Calculations on the silver indium tin sulfide AgIn$_{3}$Sn$_{2}$S$_{8}$ (R3m) with r2SCAN yield an Ag 4d PDOS per atom integrated over occupied states of 9.8, an Ag 4d-band center vs. E$_{F}$ (occupied states) of -3.80 eV, an In 5s PDOS per atom integrated over occupied states of 0.9, an In 5s-band center vs. E$_{F}$ (occupied states) of -6.99 eV, an In 5p PDOS per atom integrated over occupied states of 1.5 and a Sn 5s PDOS per atom integrated over occupied states of 1.5.